Calculated properties

* film of trigonal CuScS₂ (112̄0) on B1 MgO (100): r2SCAN+rVV10 with HSE06 band edges VBO (CuScS₂ relative to MgO) 2.02 eV, CBO (CuScS₂ relative to MgO) -2.83 eV
* Fm-3m K2Se(110) on P21/c La2Si2O7(011): r2SCAN+rVV10 with HSE06 band edges VBO (K₂Se relative to La₂Si₂O₇) 1.51 eV, CBO (K₂Se relative to La₂Si₂O₇) -2.47 eV
* film of orthorhombic CaSnO₃ (001) on rhombohedral BaTiO₃ (112̄0): r2SCAN+rVV10 with HSE06 band edges VBO (CaSnO₃ relative to BaTiO₃) -0.132 eV, CBO (CaSnO₃ relative to BaTiO₃) 0.409 eV
* film of rhombohedral Ca₂AsI (101̄4) on tetragonal BaTiO₃ (100): r2SCAN+rVV10 with HSE06 band edges VBO (Ca₂AsI relative to BaTiO₃) 3.36 eV, CBO (Ca₂AsI relative to BaTiO₃) 2.17 eV